Q: What does r2SCAN meta-GGA give for BiPd4SrAs2 (P4/mmm, #123)?
A: The CIELAB lightness is 71, the colour parameter a* is 3, the CIELAB b* is 0.00 and the CIELAB chroma is 3.

Task: estimate the r2SCAN meta-GGA result for AuPtCaGe2 (P4/nmm, #129).
Answer: CIELAB lightness 79, colour parameter a* 1, CIELAB b* 6 and CIELAB chroma 6